Simulation summary

Formula  Space group  Theory  Result
NiAs-type PtSn  P63/mmc, #194  DFT (PBE)  volume of the unit cell (4 atoms) 83.53 Å³
KNi10Si5  P4/m, #83  r2SCAN meta-GGA  volume of the unit cell (Z = 4) 885.1 Å³; volume per atom 13.83 Å³